Simulation summary

Ga_Si at the CoSi2(110)/Si(110) interface, 1.59×10¹⁴ per cm² by DFT-r2SCAN (remark: an idealized interface; this method failed its lab check) -> shift of the electron barrier (doped less clean) 0.11 eV
La3ScO6 (space group R-3, No. 148) by DFT-r2SCAN -> strongest infrared line 254 cm-1, strongest infrared line's intensity 2524 km/mol, total infrared intensity 9950 km/mol, highest polar longitudinal frequency 582 cm-1